First-principles data

Crystal; Space group; Case; Method; Result
LaAg2SnSe4; P2/m, #10; -; r²SCAN+rVV10; ρλ figure of merit along the worst transport axis 53.0 ×10⁻¹⁶ Ω m²
TlPd(SO4)2; P-1, #2; -; r²SCAN; "avg. Bader charge (Tl) 0.89 e; avg. Bader charge (Pd) 1.48 e; avg. Bader charge (S) 4.04 e; avg. Bader charge (O) -1.31 e"
(100) FrGaP surface; Immm, #71; 7.7 Å thick film; HSE; surface ionization potential (IP) 2.8 eV
CaGd4ON4; I4/m; 155Gd Mössbauer spectrum; r²SCAN; "isomer shift δ at the Gd site referred to a source embedded in SmPd3 0.43 mm/s; e²qQ for Gd 5.17 mm/s; principal EFG component Vzz at the Gd site 11.7 ×10²¹ V/m²; asymmetry parameter of the electric field gradient at Gd 0.36"
Ge(SeO3)2; P2_1/c, #14; N_O defect, 4e site at (0.28, 0.16, 0.98), most favorable growth conditions for the defect; r²SCAN with HSE06 band edges; formation energy with the Fermi level at midgap 3.83 eV
B3 BeSe; -; holes; HSE06 with spin–orbit coupling; "peak relaxation-time-normalized power factor at room temperature 7.0 ×10¹⁰ W/(m K² s); peak relaxation-time-normalized power factor at 600 K 24 ×10¹⁰ W/(m K² s); peak relaxation-time-normalized power factor at 900 K 51 ×10¹⁰ W/(m K² s)"
Ag2ZnSnS4; I-42m, #121; -; HSE06 with spin–orbit coupling; 900 K thermoelectric power (TEP) without doping -504 μV/K
WRh8; I4/mmm, #139; -; LDA; electronic DOS in a window of about ±0.2 eV centered on the Fermi energy 0.990 states/eV per atom